Ca$_{3}$Se$_{2}$S (Immm, #71) / r2SCAN+rVV10 / phonon contribution to the entropy (T = 50 K): 14.4 J/(mol K) / phonon contribution to the entropy (T = 100 K): 58.8 J/(mol K) / phonon contribution to the entropy (T = 200 K): 138.0 J/(mol K) / phonon contribution to the entropy (T = 298 K): 192.6 J/(mol K) / phonon contribution to the entropy (T = 600 K): 294.0 J/(mol K) / phonon contribution to the entropy (T = 1000 K): 369.6 J/(mol K)
chalcopyrite MgSiN$_{2}$ (I$\bar{4}$2d, #122) / r2SCAN meta-GGA / phonon contribution to the entropy (T = 50 K): 0.8 J/(mol K) / phonon contribution to the entropy (T = 100 K): 5.2 J/(mol K) / phonon contribution to the entropy (T = 200 K): 23.2 J/(mol K) / phonon contribution to the entropy (T = 298 K): 43.2 J/(mol K) / phonon contribution to the entropy (T = 600 K): 95.2 J/(mol K) / phonon contribution to the entropy (T = 1000 K): 141.6 J/(mol K)
ScI$_{3}$O$_{9}$ (R$\bar{3}$, #148) / r2SCAN+rVV10 / phonon contribution to the entropy (T = 50 K): 31 J/(mol K) / phonon contribution to the entropy (T = 100 K): 88 J/(mol K) / phonon contribution to the entropy (T = 200 K): 200 J/(mol K) / phonon contribution to the entropy (T = 298 K): 290 J/(mol K) / phonon contribution to the entropy (T = 600 K): 482 J/(mol K) / phonon contribution to the entropy (T = 1000 K): 640 J/(mol K)
VNaO$_{2}$F$_{2}$ (P2$_{1}$, #4) / r2SCAN meta-GGA / phonon contribution to the entropy (T = 100 K): 36.6 J/(mol K) / phonon contribution to the entropy (T = 200 K): 90.0 J/(mol K) / phonon contribution to the entropy (T = 298 K): 133.2 J/(mol K) / phonon contribution to the entropy (T = 600 K): 223.8 J/(mol K) / phonon contribution to the entropy (T = 1000 K): 296.4 J/(mol K)
AuPdF$_{6}$ (P2$_{1}$/c, #14) / r2SCAN+rVV10 / phonon contribution to the entropy (T = 50 K): 26.4 J/(mol K) / phonon contribution to the entropy (T = 100 K): 71.2 J/(mol K) / phonon contribution to the entropy (T = 200 K): 150.4 J/(mol K) / phonon contribution to the entropy (T = 298 K): 212.0 J/(mol K) / phonon contribution to the entropy (T = 600 K): 338.4 J/(mol K) / phonon contribution to the entropy (T = 1000 K): 436.8 J/(mol K)
Mg2ZnSb2 (P3m1) / r2SCAN meta-GGA / phonon contribution to the entropy (T = 50 K): 33.0 J/(mol K) / phonon contribution to the entropy (T = 100 K): 82.5 J/(mol K) / phonon contribution to the entropy (T = 200 K): 154.0 J/(mol K) / phonon contribution to the entropy (T = 298 K): 200.5 J/(mol K) / phonon contribution to the entropy (T = 600 K): 286.0 J/(mol K) / phonon contribution to the entropy (T = 1000 K): 349.0 J/(mol K)
calcium titanate-type Al$_{2}$MgO$_{4}$ / r2SCAN meta-GGA / phonon contribution to the entropy (T = 50 K): 1.4 J/(mol K) / phonon contribution to the entropy (T = 100 K): 9.8 J/(mol K) / phonon contribution to the entropy (T = 200 K): 44.1 J/(mol K) / phonon contribution to the entropy (T = 298 K): 84.0 J/(mol K) / phonon contribution to the entropy (T = 600 K): 181.3 J/(mol K) / phonon contribution to the entropy (T = 1000 K): 264.6 J/(mol K) [experiment: Al2MgO4 (spinel, Fd-3m): standard entropy 80.63 J/(mol K) (298 K, calorimetry)]
langasite NbFe$_{3}$Ba$_{3}$Si$_{2}$O$_{14}$ / r2SCAN+U / phonon contribution to the entropy (T = 50 K): 46 J/(mol K) / phonon contribution to the entropy (T = 100 K): 147 J/(mol K) / phonon contribution to the entropy (T = 200 K): 338 J/(mol K) / phonon contribution to the entropy (T = 298 K): 492 J/(mol K) / phonon contribution to the entropy (T = 600 K): 830 J/(mol K) / phonon contribution to the entropy (T = 1000 K): 1106 J/(mol K)
AlInCu$_{2}$SeS$_{3}$ (P1, #1) / r2SCAN meta-GGA / phonon contribution to the entropy (T = 50 K): 32.0 J/(mol K) / phonon contribution to the entropy (T = 100 K): 88.8 J/(mol K) / phonon contribution to the entropy (T = 200 K): 184.0 J/(mol K) / phonon contribution to the entropy (T = 298 K): 252.8 J/(mol K) / phonon contribution to the entropy (T = 600 K): 384.8 J/(mol K) / phonon contribution to the entropy (T = 1000 K): 484.8 J/(mol K)
antifluorite SnMg$_{2}$ / r2SCAN meta-GGA / phonon contribution to the entropy (T = 50 K): 10.2 J/(mol K) / phonon contribution to the entropy (T = 100 K): 33.3 J/(mol K) / phonon contribution to the entropy (T = 200 K): 73.2 J/(mol K) / phonon contribution to the entropy (T = 298 K): 100.5 J/(mol K) / phonon contribution to the entropy (T = 600 K): 151.2 J/(mol K) / phonon contribution to the entropy (T = 1000 K): 189.0 J/(mol K) [experiment: standard entropy 24.25 cal/(mol K) (298 K)]
Al$_{4}$W (Cm, #8) / r2SCAN meta-GGA / phonon contribution to the entropy (T = 50 K): 6.5 J/(mol K) / phonon contribution to the entropy (T = 100 K): 29.5 J/(mol K) / phonon contribution to the entropy (T = 200 K): 82.0 J/(mol K) / phonon contribution to the entropy (T = 298 K): 123.0 J/(mol K) / phonon contribution to the entropy (T = 600 K): 204.5 J/(mol K) / phonon contribution to the entropy (T = 1000 K): 267.0 J/(mol K)
Hf$_{2}$Na$_{5}$F$_{13}$ (C2/m, #12) / r2SCAN meta-GGA / phonon contribution to the entropy (T = 50 K): 44 J/(mol K) / phonon contribution to the entropy (T = 100 K): 148 J/(mol K) / phonon contribution to the entropy (T = 200 K): 356 J/(mol K) / phonon contribution to the entropy (T = 298 K): 516 J/(mol K) / phonon contribution to the entropy (T = 600 K): 838 J/(mol K) / phonon contribution to the entropy (T = 1000 K): 1086 J/(mol K)
V$_{2}$NbTaO$_{6}$ (R3, #146) / r2SCAN+U / phonon contribution to the entropy (T = 50 K): 9 J/(mol K) / phonon contribution to the entropy (T = 100 K): 40 J/(mol K) / phonon contribution to the entropy (T = 200 K): 117 J/(mol K) / phonon contribution to the entropy (T = 298 K): 186 J/(mol K) / phonon contribution to the entropy (T = 600 K): 338 J/(mol K) / phonon contribution to the entropy (T = 1000 K): 460 J/(mol K)
PrPtAl (Pnma) / r2SCAN meta-GGA / phonon contribution to the entropy (T = 50 K): 17.4 J/(mol K) / phonon contribution to the entropy (T = 100 K): 46.2 J/(mol K) / phonon contribution to the entropy (T = 200 K): 88.2 J/(mol K) / phonon contribution to the entropy (T = 298 K): 115.8 J/(mol K) / phonon contribution to the entropy (T = 600 K): 166.8 J/(mol K) / phonon contribution to the entropy (T = 1000 K): 204.9 J/(mol K)
AgYSrTe$_{2}$Se (Cmcm, #63) / r2SCAN+rVV10 / phonon contribution to the entropy (T = 50 K): 44.4 J/(mol K) / phonon contribution to the entropy (T = 100 K): 114.0 J/(mol K) / phonon contribution to the entropy (T = 200 K): 206.4 J/(mol K) / phonon contribution to the entropy (T = 298 K): 264.0 J/(mol K) / phonon contribution to the entropy (T = 600 K): 367.2 J/(mol K) / phonon contribution to the entropy (T = 1000 K): 443.4 J/(mol K)
Ba$_{2}$HBr$_{2}$F (P$\bar{4}$m2, #115) / r2SCAN+rVV10 / phonon contribution to the entropy (T = 50 K): 33.0 J/(mol K) / phonon contribution to the entropy (T = 100 K): 88.2 J/(mol K) / phonon contribution to the entropy (T = 200 K): 163.2 J/(mol K) / phonon contribution to the entropy (T = 298 K): 212.4 J/(mol K) / phonon contribution to the entropy (T = 600 K): 307.2 J/(mol K) / phonon contribution to the entropy (T = 1000 K): 381.0 J/(mol K)